DFT results

zinc-blende GaN (F-43m) was studied in PBEsol, where its cell volume V equals 90.91 Å³, its number of atoms in the cell equals 8 and its volume per atom equals 11.36 Å³.

Within PET-MAD-S 1.6 (machine-learned potential), ordered Rb0.5K0.5ClF6 (R-3) is found to have a volume of the conventional unit cell (hexagonal axes) of 695.3 Å³ and a number of atoms in the cell of 48.

Within PBEsol, K2RbBiCl6 (Fm-3m) is found to have a unit-cell volume of 1490 Å³, a number of formula units Z of 4 and a volume per atom of 37.24 Å³.

Within PBE, Ni5Tm2B4 (Fmmm) is found to have a unit cell volume of 502.5 Å³ and a number of atoms in the cell of 44.